Calculated properties

## Al5Cu6Nb in Cmmm
r2SCAN results
unit cell volume (24 atoms): 321.3 Å³

## Cd2F7Tl3 in I4/mmm
r2SCAN results
unit cell volume (24 atoms): 435.6 Å³